Computed values

## ordered Zr0.75Hf0.25 (space group Pm-3m, #221)
DFT-r2SCAN results
K0: 93 GPa

## Zr2TaNbN4 (space group P-6m2)
DFT-PBEsol results
K0: 304 GPa

## Al (space group Fm-3m, #225), under 6 GPa pressure
DFT-PBEsol results
K0: 109 GPa
observed: Al (fcc, Fm-3m) at ambient pressure: bulk modulus 76 GPa

## BaHgSe2 (space group Pnnm)
r2SCAN+rVV10 results
K0: 25 GPa